According to r2SCAN with HSE06 band edges, Hᵢ in CoSbS₃ (Pnma, no. 62) (at the chemical potential limit most favorable to the defect) has a formation energy with the Fermi level at midgap of 0.94 eV. At the r2SCAN with HSE06 band edges level, V_Al in strontium aluminum niobate (Fm3̄m, no. 225) (at the chemical potential limit most favorable to the defect) (remark: further charges may be stable) shows a formation energy with the Fermi level at midgap of 2.21 eV. According to r2SCAN with HSE06 band edges, N_S in Ag₂GaAlS₄ (I4̄, no. 82) (at the chemical potential limit most favorable to the defect) has a formation energy with the Fermi level at midgap of 2.37 eV. At the r2SCAN+rVV10 with HSE06 band edges level, V_Mg in Mg₃TeSe₂ (Cc, no. 9) (4a site, fractional coordinates 0.03, 0.41, 0.02, growth limit where the defect forms most readily) shows a formation energy with the Fermi level at midgap of 2.12 eV. At the r2SCAN with HSE06 band edges level, Cu_Cd in CuCdGaS₃ (Cm, no. 8) (at the chemical potential limit most favorable to the defect) shows a formation energy with the Fermi level at midgap of -0.06 eV. According to r2SCAN with HSE06 band edges, N on S's site in Sc2O2S (P63/mmc) (in the growth that favours it most) has a formation energy with the Fermi level at midgap of 2.61 eV. According to r2SCAN+rVV10 with HSE06 band edges, La_Ac in actinium chloride (P6₃/m, no. 176) (at the chemical potential limit most favorable to the defect) (remark: further charges may be stable) has a formation energy with the Fermi level at midgap of 0.02 eV. According to r2SCAN+rVV10 with HSE06 band edges, Al on Mg's site in Er2MgSe4 (Fd-3m) (in the growth that favours it most) has a formation energy with the Fermi level at midgap of -0.28 eV. At the r2SCAN with HSE06 band edges level, Si_Ga in chalcopyrite copper gallium diselenide (at the chemical potential limit most favorable to the defect) (remark: further charges may be stable) shows a formation energy with the Fermi level at midgap of 0.56 eV. At the r2SCAN with HSE06 band edges level, C_O in Ba₃P₆O₆N₈ (P3̄, no. 147) (chemical potentials set by the host's decomposition products) (remark: further charges may be stable) shows a formation energy with the Fermi level at midgap of 4.25 eV. According to r2SCAN+rVV10 with HSE06 band edges, Sm on Pt's site in Rb2Pt3S4 (Fmmm) (site 8e at 0.25 0.25 0, in the growth that favours it most) has a formation energy with the Fermi level at midgap of 2.27 eV. At the r2SCAN with HSE06 band edges level, V_N in Sr₅Ge₂N₆ (C2/c, no. 15) (8f position, fractional coordinates 0.22, 0.07, 0.44, with the compound's decomposition products as reservoirs) shows a formation energy with the Fermi level at midgap of 0.33 eV. At the r2SCAN with HSE06 band edges level, Ni_Cu in LaBiCu₂O₂Se₂ (P4mm, no. 99) (at the chemical potential limit most favorable to the defect) shows a formation energy with the Fermi level at midgap of 0.43 eV. At the r2SCAN with HSE06 band edges level, Sr on Ti's site in anatase TiO2 (I41/amd) (in the growth that favours it most) (remark: further charges may be stable) shows a formation energy with the Fermi level at midgap of 4.94 eV. At the r2SCAN+rVV10 with HSE06 band edges level, Sr on Ag's site in Ag2Al2Te3S (C2) (in the growth that favours it most) shows a formation energy with the Fermi level at midgap of 1.84 eV. At the r2SCAN with HSE06 band edges level, F_S in wurtzstannite CZTS (2a site, fractional coordinates 0, 0.32, 0.87, growth limit where the defect forms most readily) (remark: further charges may be stable) shows a formation energy with the Fermi level at midgap of 1.23 eV. According to r2SCAN+rVV10 with HSE06 band edges, Se vacancy in GeSe2 (Fdd2) (site 16b at 0.05 0.07 0.21, in the growth that favours it most) (remark: further charges may be stable; From another starting structure this defect rearranged the whole cell, so a lower form exists, its energies are upper limits, and its levels may be wrong) has a formation energy with the Fermi level at midgap of 1.15 eV. At the r2SCAN with HSE06 band edges level, O_As in Ca₃AsN (Pnma, no. 62) (at the chemical potential limit most favorable to the defect) shows a formation energy with the Fermi level at midgap of 1.90 eV. At the r2SCAN+rVV10 with HSE06 band edges level, Li_Sr in Rb₂SrThS₄ (P2/m, no. 10) (at the chemical potential limit most favorable to the defect) shows a formation energy with the Fermi level at midgap of 0.77 eV. According to r2SCAN with HSE06 band edges, F_O in BiTa₇O₁₉ (P6̄c2, no. 188) (Wyckoff position 12l (0.42, 0.09, 0.65), growth limit with the lowest defect formation energy) (remark: further charges may be stable) has a formation energy with the Fermi level at midgap of -0.41 eV. At the r2SCAN with HSE06 band edges level, Oᵢ in ilmenite-type magnesium metastannate (at the chemical potential limit most favorable to the defect) shows a formation energy with the Fermi level at midgap of 3.34 eV. According to r2SCAN with HSE06 band edges, F_Se in MgZn₃Se₄ (I4̄2m, no. 121) (at the chemical potential limit most favorable to the defect) has a formation energy with the Fermi level at midgap of 1.65 eV. According to r2SCAN with HSE06 band edges, Mg on Cu's site in Cu2BeSnSe4 (I-4) (site 2a at 0 0 0, in the growth that favours it most) has a formation energy with the Fermi level at midgap of 0.52 eV. At the r2SCAN+rVV10 with HSE06 band edges level, Ba on Mg's site in BaMg5Bi4 (P-3m1) (site 1b at 0 0 0.5, in the growth that favours it most) shows a formation energy with the Fermi level at midgap of 0.81 eV. According to r2SCAN+rVV10 with HSE06 band edges, N_Se in HgZnSe₂ (Pna2₁, no. 33) (4a site, fractional coordinates 0.07, 0.61, 0.65, growth limit where the defect forms most readily) has a formation energy with the Fermi level at midgap of 3.41 eV. At the r2SCAN with HSE06 band edges level, Cl_O in alpha-zinc pyrovanadate (C2/c, no. 15) (8f site at (0.22, 0.42, 0.11), most favorable growth conditions for the defect) shows a formation energy with the Fermi level at midgap of 0.52 eV. At the r2SCAN with HSE06 band edges level, Hᵢ in Al₄SiO₈ (C2/m, no. 12) (at the chemical potential limit most favorable to the defect) shows a formation energy with the Fermi level at midgap of 1.60 eV. According to r2SCAN with HSE06 band edges, Br_Se in YCuSe₂ (C2/m, no. 12) (4i site at (0.38, 0, 0.71), under the growth conditions most favorable for the defect) has a formation energy with the Fermi level at midgap of 1.09 eV. At the r2SCAN with HSE06 band edges level, O_F in Ag₃HfF₇ (Cm, no. 8) (4b lattice site, (x, y, z) = (0.36, 0.19, 0.86), growth limit where this defect forms most easily) shows a formation energy with the Fermi level at midgap of 1.74 eV. According to r2SCAN+rVV10 with HSE06 band edges, Cl_S in molybdenum disulfide (P6₃/mmc, no. 194) (at the chemical potential limit most favorable to the defect) (remark: further charges may be stable; The perfect crystal gains by a distortion that a defect or a carrier set off in another calculation, so it is probably unstable at 0 K, and these numbers are for the undistorted form) has a formation energy with the Fermi level at midgap of 1.35 eV. According to r2SCAN with HSE06 band edges, Mo_Zr in polar orthorhombic zirconia (at the chemical potential limit most favorable to the defect) has a formation energy with the Fermi level at midgap of 0.89 eV. According to r2SCAN with HSE06 band edges, V_Y in YCuS₂ (Pnma, no. 62) (at the chemical potential limit most favorable to the defect) has a formation energy with the Fermi level at midgap of 1.21 eV.